First-principles data

NiN₄H₆O₄ (C2/m), at 6 GPa / HSE06+BSE / lowest bright exciton energy: 1.795 eV